## BaAl(BO3)F2 (P-62c), (10-10) surface
r2SCAN results
specific surface energy: 0.9 J m-2

## SrRh$_{6}$SiAs$_{3}$ (P$\bar{6}$m2), (11$\bar{2}$0) slab, As-terminated, with 2 Rh beneath
r2SCAN results
specific surface energy: 1.6 J m-2

## Cs$_{4}$CaF$_{5}$ (I4/m), (001) slab, 4.5 Å thin film
HSEsol results
remark: doubtful: it includes the strain energy of another functional's geometry
specific surface energy: 0.2 J m-2

## Ru5Ni3 (P3m1), (11-20) surface, 4.0 Å film
PBEsol results
specific surface energy: 3.2 J m-2

## Ti$_{5}$Ni$_{8}$Ga$_{3}$ (Pm$\bar{3}$m), (321) slab, nonmagnetic calculation
PBEsol results
specific surface energy: 2.1 J m-2

## Mg$_{4}$HfAg$_{5}$ (P4/mmm), (101) slab, 12.5 Å thin film
HSE06 results
remark: doubtful: it includes the strain energy of another functional's geometry
specific surface energy: 1.2 J m-2

## Ti$_{5}$WCo$_{4}$ (P4/mmm), (110) slab, 8.5 Å thin film
r2SCAN+rVV10 results
specific surface energy: 2.4 J m-2

## TiBeP (P63/mmc), (10-14) surface
r2SCAN results
specific surface energy: 0.8 J m-2

## R-116 (C$_{2}$F$_{6}$) (C2/m), (001) slab
r2SCAN+rVV10 results
specific surface energy: 0.1 J m-2

## MnAlCl6 (C2), (100) surface
r2SCAN+rVV10 results
specific surface energy: 0.2 J m-2

## ScGaAl$_{2}$O$_{6}$ (Pna2$_{1}$), (001) slab
r2SCAN results
remark: may be polar
specific surface energy: 2.0 J m-2

## Gd2Tl (P63/mmc), (10-10) surface, ending in half a plane of Gd over GdTl
r2SCAN results
specific surface energy: 1.0 J m-2

## Lu$_{2}$FeCo$_{3}$ (P4$_{3}$32), (111) slab
r2SCAN results
specific surface energy: 1.9 J m-2

## TaRu3 (Pm-3m), (211) surface
r2SCAN results
specific surface energy: 2.9 J m-2

## Bi$_{12}$RhTa$_{2}$ReO$_{28}$ (P1), (110) slab
r2SCAN results
remark: perhaps lowered by a distortion
specific surface energy: 0.5 J m-2

## Ta2W4Mo (Cm), (010) surface, 6.7 Å film
PET-OMat-S (machine-learned potential) results
specific surface energy: 3.0 J m-2

## La$_{3}$Cu$_{4}$Sn$_{4}$ (Immm), (121) slab
r2SCAN results
specific surface energy: 0.9 J m-2

## CA2 (CaAl$_{4}$O$_{7}$) (C2/c), (20$\bar{1}$) slab, Al-terminated, with 2 O beneath
r2SCAN results
specific surface energy: 1.2 J m-2

## manganese monosulfide (MnS) (P6$_{3}$/mmc), (11$\bar{2}$0) slab
r2SCAN results
specific surface energy: 0.6 J m-2

## andalusite (Al$_{2}$SiO$_{5}$), (110) slab, terminated by 2 O, with half a plane of Al$_{2}$Si$_{2}$O$_{2}$ and O beneath
r2SCAN results
specific surface energy: 0.9 J m-2

## Sc2O2S (P63/mmc), (10-10) surface
r2SCAN+rVV10 results
specific surface energy: 1.1 J m-2

## LaY5S6 (C2/m), (001) surface, ending in half a plane of LaY2 over 3 S
r2SCAN results
specific surface energy: 1.2 J m-2

## Sc$_{2}$NiCu (P2$_{1}$/m), (11$\bar{1}$) slab, nonmagnetic calculation
r2SCAN results
specific surface energy: 1.5 J m-2

## D1a MoNi$_{4}$, (100) slab, 8.5 Å thin film
PBEsol results
specific surface energy: 3.2 J m-2